Computed values

Calculations on Mg₄WRh₅ (space group P4/mmm, tetragonal) with r²SCAN yield a shear modulus of 64.7 GPa, a Young's modulus of 169 GPa, a Poisson ratio of 0.31, a density of 9.00 g/cm³, a hydrostatic bulk modulus of 144 GPa and a universal anisotropy index of 1.2.

Calculations on YCoB₄ (space group Pbam, orthorhombic) with r²SCAN yield a shear modulus of 178 GPa, a Young's modulus of 413 GPa, a Poisson ratio of 0.16, a density of 5.56 g/cm³, a hydrostatic bulk modulus of 198 GPa and a universal anisotropy index of 0.23.

With r²SCAN+rVV10, we obtain for C₁₆H₁₄BN₆Tl (space group P2₁, monoclinic) a shear modulus of 3.7 GPa, a Young's modulus of 10.1 GPa, a Poisson ratio of 0.37, a density of 2.14 g/cm³, a hydrostatic bulk modulus of 12.7 GPa and a universal anisotropy index of 3.4.

Calculations on SrIr₂Zn₃ (space group Cmcm, orthorhombic) with r²SCAN yield a shear modulus of 32.3 GPa, a Young's modulus of 87.5 GPa, a Poisson ratio of 0.36, a density of 9.96 g/cm³, a hydrostatic bulk modulus of 98.5 GPa and a universal anisotropy index of 2.6.

Calculations on C17H11NO (space group P-1) with r²SCAN+rVV10 yield a shear modulus of 4.6 GPa, a Young's modulus of 12.4 GPa, a Poisson ratio of 0.34, a density of 1.42 g/cm³, a hydrostatic bulk modulus of 12.3 GPa and a universal anisotropy index of 6.8.

With r²SCAN+rVV10, we obtain for ZnSiAsP (space group Cc, monoclinic) a shear modulus of 54 GPa and a Young's modulus of 134 GPa.

With r²SCAN, we obtain for Gd₃ZnO (space group Pm3̄m, cubic) a shear modulus of 48.0 GPa, a Young's modulus of 120 GPa, a Poisson ratio of 0.25, a density of 8.43 g/cm³, a hydrostatic bulk modulus of 79.5 GPa and a universal anisotropy index of 0.10.

With r²SCAN, we obtain for Hf₆CN₂ (space group P3̄1m, trigonal) a shear modulus of 75 GPa and a Young's modulus of 197 GPa.

Calculations on Rb₂GeSi₃O₉ (space group P6₃/m, hexagonal) with r²SCAN yield a shear modulus of 61.2 GPa, a Young's modulus of 151 GPa, a Poisson ratio of 0.23, a density of 3.98 g/cm³, a hydrostatic bulk modulus of 92.4 GPa and a universal anisotropy index of 0.23.

With GGA-PBEsol, we obtain for rhombohedral copper scandium oxide a shear modulus of 47 GPa and a Young's modulus of 128 GPa.

With r²SCAN, we obtain for TbScGe (space group I4/mmm, tetragonal) a shear modulus of 53 GPa and a Young's modulus of 129 GPa.

Calculations on WRu₃Si₂ (space group P4/mmm, tetragonal) with r²SCAN yield a shear modulus of 143 GPa and a Young's modulus of 370 GPa.